Ta2VW6As in P4/nmm / r2SCAN meta-GGA / crystallographic density D_x 16.42 g cm⁻³ / E_coh per atom 7.28 eV per atom / total density of states (TDOS) at E_F 0.31 per eV per atom